Calculated properties

Crystal, Symmetry, Case, Theory, Computed band gap [eV]
T′-phase La2CuO4, -, -, revTPSS, 0.00
orthorhombic As1 Eu1 Fe2 N1, "Cmcm, #63", -, DFT (r2SCAN), 0.00
monoclinic B2 Co1 Cu2 O6, "P21/c, #14", -, r2SCAN+U, 1.65
NaH3N3C3O3Cl, R3m, -1.5% biaxial strain in the (0001) plane, hybrid DFT (HSE06), 6.53
rhombohedral Al7 N5 O3, "R3m, #160", -, DFT (r2SCAN), 2.90
rhombohedral Na1 Se1 Te1 Y1, "R3m, #160", with the lattice vectors of NaBiSeTe, revPBE0, 2.95
triclinic Cu1 F6 Ge1, "P-1, #2", (001) plane strained biaxially by -1%, DFT (r2SCAN), 1.14
tetragonal Au1 Mn2 Zr3(110) surface, "P4/mmm, #123", film thickness 6.7 Å, DFT (r2SCAN), 0.00
monoclinic Au1 Cu1 Ga2 Se2 Te2, "C2, #5", -, HISS, 0.85
trigonal Pd1 Rh1(0001) surface, "P-3m1, #164", film thickness 8.9 Å, hybrid DFT (HSE06), 0.00
tetragonal Cu1 H4 I2 O4 Pb2, "P4mm, #99", -, evGW@r2SCAN, 3.62
rhombohedral C1 Cu1 F3 O3 S1, "R-3, #148", -, hybrid DFT (HSE06), 4.17